Simulation summary

- CaBr4 (P-1): r²SCAN+D4 average high-frequency dielectric constant 4.348, isotropically averaged refractive index n(λ → ∞) 2.085
- RbNaCdSe<sub>2</sub> (I-4m2, No. 119): PBEsol bulk modulus B 21 GPa
- Ca<sub>4</sub>BiNTe (Cmcm, No. 63): r²SCAN+rVV10 m<sub>e</sub>* along c 0.24 m0, m<sub>e</sub>* along a 0.25 m0, effective mass of electrons along the crystallographic b axis 1.1 m0
- lithium tetraselenophosphate (P-43m, No. 215): B1WC calculated E<sub>g</sub> 3.24 eV